Simulation summary

Formula	Symmetry	Functional	Result
Tl2TaBr2Cl4	C2/m	r²SCAN+rVV10 shifted to the HSE06 gap	refractive index at 589 nm (at 12° from a) 2.04; refractive index at 589 nm (at 23° from c) 2.13; refractive index at 589 nm (along b) 2.13
Al1 Ni2 Ti3	Pmc21, no. 26	DFT-r2SCAN	resistivity times mean free path along worst axis 70.3 ×10⁻¹⁶ Ω m²